First-principles data

rhombohedral NdCsS2 [R-3m], p-type conduction by r2SCAN+SOC => maximum PF/τ at room temperature 12 ×10¹⁰ W/(m K² s), maximum PF/τ at 600 K 35 ×10¹⁰ W/(m K² s), maximum PF/τ at 900 K 54 ×10¹⁰ W/(m K² s)
monoclinic MgSnP2O8 [C2/m], p-type conduction by HSE06+SOC => maximum PF/τ at room temperature 15 ×10¹⁰ W/(m K² s), maximum PF/τ at 600 K 24 ×10¹⁰ W/(m K² s), maximum PF/τ at 900 K 29 ×10¹⁰ W/(m K² s)
rhombohedral Ga2CaAs2O7 [R32], p-type conduction by r2SCAN+SOC => maximum PF/τ at room temperature 22 ×10¹⁰ W/(m K² s), maximum PF/τ at 600 K 25 ×10¹⁰ W/(m K² s), maximum PF/τ at 900 K 25 ×10¹⁰ W/(m K² s)
monoclinic YCl3 [C2/m], p-type conduction by HSE06+SOC => maximum PF/τ at room temperature 7.6 ×10¹⁰ W/(m K² s), maximum PF/τ at 600 K 15 ×10¹⁰ W/(m K² s), maximum PF/τ at 900 K 19 ×10¹⁰ W/(m K² s)
SbSiSe3 [R-3], electrons by HSE06+SOC => maximum PF/τ at room temperature 15 ×10¹⁰ W/(m K² s), maximum PF/τ at 600 K 34 ×10¹⁰ W/(m K² s), maximum PF/τ at 900 K 44 ×10¹⁰ W/(m K² s)
tetragonal Mo2BiAgO8 [I-4m2], negative charge carriers (e⁻) by r2SCAN+SOC => maximum PF/τ at room temperature 14 ×10¹⁰ W/(m K² s), maximum PF/τ at 600 K 29 ×10¹⁰ W/(m K² s), maximum PF/τ at 900 K 36 ×10¹⁰ W/(m K² s)
Sr2HfS4 [Pbam], electrons by r2SCAN+SOC => peak τ-scaled power factor σS²/τ at room temperature under the constraint abs(S) ≥ 100 μV K⁻¹ 7.6 ×10¹⁰ W/(m K² s)
cubic AlPtTa [F-43m], negative charge carriers (e⁻) by HSE06+SOC => maximum PF/τ at room temperature 7.1 ×10¹⁰ W/(m K² s), maximum PF/τ at 600 K 19 ×10¹⁰ W/(m K² s), maximum PF/τ at 900 K 32 ×10¹⁰ W/(m K² s)
triclinic Sn2CaF6 [P-1], negative charge carriers (e⁻) by r2SCAN+SOC => peak τ-scaled power factor σS²/τ at room temperature under the constraint abs(S) ≥ 100 μV K⁻¹ 7.2 ×10¹⁰ W/(m K² s)
Cu2SiSe3 [Cmc21], electrons by r2SCAN+SOC (remark: The undoped crystal's own electrons and holes change the coefficient by 10 μV/K or more up to 10¹⁸ per cm³ at 900 K, and the second set's often at heavier doping and lower temperature too. Those values hang on the gap, and on giving electrons and holes the same relaxation time. r2SCAN usually makes a gap too narrow. HSE06 gives these bands a gap of 1.68 eV) => peak τ-scaled power factor σS²/τ at room temperature under the constraint abs(S) ≥ 100 μV K⁻¹ 11 ×10¹⁰ W/(m K² s)
monoclinic SnGaBa2P [P21/m], negative charge carriers (e⁻) by r2SCAN+SOC (remark: The undoped crystal's own electrons and holes change the coefficient by 10 μV/K or more up to 10¹⁹ per cm³ at 300 K, up to 10²⁰ at 600 K and up to 10²⁰ at 900 K, and the second set's often at heavier doping and lower temperature too. Those values, of which some even have their sign reversed, hang on the gap, and on giving electrons and holes the same relaxation time. r2SCAN usually makes a gap too narrow. HSE06 gives these bands a gap of 0.25 eV) => maximum PF/τ at room temperature 13 ×10¹⁰ W/(m K² s), maximum PF/τ at 600 K 24 ×10¹⁰ W/(m K² s), maximum PF/τ at 900 K 30 ×10¹⁰ W/(m K² s)
wurtzite ZnTe [P63mc], holes by HSE06+SOC => maximum PF/τ at room temperature 4.7 ×10¹⁰ W/(m K² s), maximum PF/τ at 600 K 14 ×10¹⁰ W/(m K² s), maximum PF/τ at 900 K 25 ×10¹⁰ W/(m K² s)
CdZrF6 [Fm-3m], holes by HSE06+SOC => maximum PF/τ at room temperature 56 ×10¹⁰ W/(m K² s), maximum PF/τ at 600 K 93 ×10¹⁰ W/(m K² s), maximum PF/τ at 900 K 110 ×10¹⁰ W/(m K² s)
FeOCl-type TiNBr, negative charge carriers (e⁻) by HSE06+SOC => maximum PF/τ at room temperature 6.8 ×10¹⁰ W/(m K² s), maximum PF/τ at 600 K 12 ×10¹⁰ W/(m K² s), maximum PF/τ at 900 K 17 ×10¹⁰ W/(m K² s)
triclinic Bi4Sr3BaO12 [P1], p-type conduction by r2SCAN+SOC (remark: The undoped crystal's own electrons and holes change the coefficient by 10 μV/K or more up to 10¹⁸ per cm³ at 600 K and up to 10¹⁹ at 900 K, and the second set's often at heavier doping and lower temperature too. Those values, of which some even have their sign reversed, hang on the gap, and on giving electrons and holes the same relaxation time. r2SCAN usually makes a gap too narrow. HSE06 gives these bands a gap of 0.96 eV) => maximum PF/τ at room temperature 19 ×10¹⁰ W/(m K² s), maximum PF/τ at 600 K 42 ×10¹⁰ W/(m K² s), maximum PF/τ at 900 K 55 ×10¹⁰ W/(m K² s)
monoclinic Sb2S3 [C2/m], negative charge carriers (e⁻) by r2SCAN+SOC => maximum PF/τ at room temperature 8.4 ×10¹⁰ W/(m K² s), maximum PF/τ at 600 K 20 ×10¹⁰ W/(m K² s), maximum PF/τ at 900 K 28 ×10¹⁰ W/(m K² s)